formula & symmetry & system & theory & remark & result \\
\hline
MnCoSb2As2 & Pm & at 16 GPa & GGA-PBE & - & computed VBM–CBM gap 0.0 eV \\
O3-NaCoO$_{2}$ & - & - & GGA-PBEsol & - & ΔE$_{f}$ -1.4 eV atom⁻¹ \\
aluminum-doped 4H-SiC with a doping concentration of 10^17.7 cm⁻³, grown at 2200 °C, an anion share of 1 and a hydrogen pressure of 10^−1 bar & - & - & VASP (PBEsol with hybrid band edges) & hydrogen from H2 or its compound with the anion, whichever gives it the lower chemical potential & log₁₀ of the free-hole density n$_{h}$ in cm⁻³ 15.64; log10 of the compensating charge density in cm⁻³ 15.08; common logarithm of the solubility per cubic centimeter 20.36; μ − μ$_{sat}$ -1.90 eV \\
ZnCoGe$_{2}$O$_{6}$ & C2/c & - & r2SCAN+U & - & spin polarisation of the current along its most favourable direction 0.0 %; max. AM spin splitting 0.00 eV; average altermagnetic spin splitting 0.000 eV \\